formula & symmetry & theory & remark & result \\
\hline
olivine Cd₂GeO₄ & - & r2SCAN+rVV10 & - & conventional cell volume 380.2 Å³; number of formula units Z 4 \\
trigonal Ti₃CN₂ & P-3m1 & DFT (PBEsol) & - & conventional cell volume (6 atoms) 57.03 Å³ \\
HfTe3Se & Ama2 & DFT (PBEsol) & - & unit-cell volume (Z = 4) 569.9 Å³; volume per atom 28.49 Å³ \\
tetragonal SrMoFeP₂ & I-4m2 & DFT-LDA & doubtful: it relaxed to a cell whose proportions differ from the given one's by over 8% & cell volume V (10 atoms) 172.4 Å³ \\
rhombohedral SrMg₁₆Al₁₂ & R3m & r2SCAN meta-GGA & - & cell volume V (hexagonal axes, 87 atoms) 1770 Å³ \\
monoclinic CuPS₃ & C2/m & HSEsol & - & volume of the unit cell 413.8 Å³; number of formula units Z 4; volume per atom 20.69 Å³ \\
rhombohedral Lu₂Sc₃AgSe₈ & R3m & r2SCAN meta-GGA & - & unit cell volume (hexagonal axes) 1105 Å³; number of atoms in the cell 42 \\
tetragonal Sr₂NbO₄ & I4/mmm & HSE06 hybrid DFT & - & unit cell volume 202.1 Å³; number of formula units Z 2; volume per atom 14.44 Å³ \\
tetragonal Fe₂RuAl₃ & P4/mmm & r2SCAN meta-GGA & doubtful: it relaxed to a cell whose proportions differ from the given one's by over 8% & cell volume V 76.87 Å³; number of formula units Z 1 \\
rhombohedral Sc₈CAs₃Te₄ & R-3m & r2SCAN meta-GGA & - & unit cell volume (hexagonal axes, 48 atoms) 1047 Å³ \\
trigonal Ti₃TeO₅ & P31m & LDA+U & - & unit-cell volume 145.1 Å³; number of atoms in the cell 9; volume per atom 16.13 Å³ \\
Ti2TaNbRu4 & P4/mmm & MACE-MPA-0 (machine-learned potential) & - & unit cell volume (8 atoms) 121.8 Å³ \\
hexagonal HfMnSi & P-62m & r2SCAN meta-GGA & - & unit cell volume (Z = 3) 141.2 Å³ \\
tetragonal MnAlSi & P4/nmm & PET-OMat-S (machine-learned potential) & - & conventional cell volume (Z = 2) 83.62 Å³ \\
monoclinic NaPb₂Fe₂N₃ & C2/c & DFT (PBEsol) & - & cell volume V (32 atoms) 580.1 Å³ \\
monoclinic CdBi₂O₆ & C2/m & r2SCAN meta-GGA & - & cell volume (18 atoms) 233.7 Å³; volume per atom 12.99 Å³ \\
zincblende GaAs & F-43m & r2SCAN meta-GGA & - & volume of the conventional unit cell 182.2 Å³; number of formula units Z 4; volume per atom 22.78 Å³ \\
hexagonal KGd₄H₃Br₈ & P-6m2 & r2SCAN meta-GGA & - & unit cell volume (16 atoms) 457.0 Å³ \\
monoclinic CoMnSi₂N₄ & P2₁ & r2SCAN meta-GGA & - & cell volume (16 atoms) 166.6 Å³ \\
tetragonal Hf₂Li & I4/mmm & DFT (PBEsol) & - & conventional cell volume 122.0 Å³; number of atoms in the cell 6 \\
rhombohedral CuNiMn₂O₆ & R3 & r2SCAN+U & - & unit-cell volume (hexagonal axes) 286.8 Å³; number of atoms in the cell 30; volume per atom 9.560 Å³ \\
rhombohedral Y₆IrS₁₂ & R-3 & DFT (PBEsol) & - & cell volume V (hexagonal axes) 1258 Å³; number of atoms in the cell 57 \\
rhombohedral Mo₃WO₆ & R3 & DFT (PBEsol) & - & cell volume (hexagonal axes) 310.5 Å³; number of formula units Z 3 \\
Ag2TiSe3 & Imm2 & MACE-MPA-0 (machine-learned potential) & - & cell volume V 327.5 Å³; number of atoms in the cell 12; volume per atom 27.29 Å³ \\